Simulation summary

When Oᵢ in orthorhombic NaTa₃O₈ [Ibam] is calculated with r²SCAN with HSE06 band edges, the number of unpaired electrons (q = +3) is 1, the number of unpaired electrons (q = +2) is 0.00, the number of unpaired electrons (q = 0) is 0.00 and the number of unpaired electrons (q = -2) is 0.00.
We ran r²SCAN with HSE06 band edges on Zr(Ba) in Ruddlesden-Popper Ba₂ZrO₄ [I4/mmm] (remark: further charges may be stable) and found that its number of unpaired electrons (q = +2) is 0.00, its number of unpaired electrons (q = +1) is 1 and its number of unpaired electrons (q = 0) is 0.00.
We ran r²SCAN with HSE06 band edges on Cuᵢ in coesite (silicon(IV) oxide) (remark: further charges may be stable) and found that its number of unpaired electrons (q = +2) is 1, its number of unpaired electrons (q = +1) is 0.00 and its number of unpaired electrons (q = -1) is 0.00.
When Ag(Cd) in zincblende cadmium(II) telluride is calculated with r²SCAN+rVV10 with HSE06 band edges, the number of unpaired electrons (q = 0) is 1 and the number of unpaired electrons (q = -1) is 0.00.
We ran r²SCAN with HSE06 band edges on Srᵢ in monoclinic Sr₂TaN₃ [C2/c] (remark: further charges may be stable) and found that its number of unpaired electrons (q = +2) is 0.00, its number of unpaired electrons (q = +1) is 1 and its number of unpaired electrons (q = 0) is 0.00.
When interstitial Te in MgCd4Te5 [R3m] is calculated with r²SCAN+rVV10 with HSE06 band edges, the number of unpaired electrons (q = +2) is 0.00, the number of unpaired electrons (q = +1) is 1 and the number of unpaired electrons (q = 0) is 0.00.
We ran r²SCAN with HSE06 band edges on Li(Ca) in anorthite (CAS2) [P1̄] (site 2i at 0.19 0.08 0.08) (remark: further charges may be stable) and found that its number of unpaired electrons (q = 0) is 1 and its number of unpaired electrons (q = -1) is 0.00.
We ran r²SCAN+rVV10 with HSE06 band edges on Cr(In) in orthorhombic Ba₂InSbSe₅ [Cmc2₁] (remark: further charges may be stable; By its imaginary polar vibration the perfect crystal would distort at 0 K, and these numbers are for the undistorted form) and found that its number of unpaired electrons (q = +1) is 2, its number of unpaired electrons (q = 0) is 3, its number of unpaired electrons (q = -1) is 4 and its number of unpaired electrons (q = -2) is 5.